DFT results

* cryolite-type K3YF6 in P21/c: r²SCAN+rVV10 calculated band gap E_g 7.40 eV
* TlFe2S2 in Cmcm: r2SCAN shear modulus G 21.6 GPa, Young's modulus E 56.3 GPa, Poisson's ratio σ 0.30, volumetric mass density 6.43 g/cm3, hydrostatic bulk modulus 46.1 GPa, A^U 0.54
* Zr6O2N (010) in Pnnm, terminated by Zr over 2 Zr: r2SCAN work function Φ 3.03 eV
* ordered NbPtSe1.5S0.5Te2, two-dimensional structure: rSCAN (remark: doubtful) work function Φ 4.59 eV